DFT results

| Compound | Symmetry | Functional | Convex hull distance ΔE_hull [meV per atom] | Cohesive energy per atom [eV per atom] | Crystallographic density Dx [g/cm³] | Formation energy per atom including spin-orbit coupling [eV per atom] |
|---|---|---|---|---|---|---|
| Cs3Sc2CrTe6 | C2/m | r2SCAN+rVV10 | 21 | 3.70 | 5.25 | -1.230 |